First-principles data

At the the study of a defect in HSE06 (with r2SCAN+rVV10's lattice and size correction) level, hydrogen at an interstitial site in Rb2S4U [I4/mmm, #139] shows a HSE06 ΔE_form(H_i, q = +1) at the top of the valence band with the chemical potential taken from H2 gas of -0.18 eV.